{"formula": "Ag2CdGeTe4", "sg": "I-42m", "xc": "r2SCAN+rVV10", "theoretical direct gap E_g^dir [eV]": 0.10, "theoretical band gap with SOC [eV]": 0.00}